Simulation summary

Crystal; Functional; Ideal work of separation [J/m2]; Shortest interfacial contact distance [angstrom]; Interfacial dipole shift [eV]
film of trigonal Cs2PtC2(11-20) on monoclinic BiVO4(010); r2SCAN+rVV10; 0.811; 2.73; -2.85
P212121 BaSiO3(001) on R-3m NaInS2(10-11); r2SCAN+rVV10; 0.518; 2.12; -0.251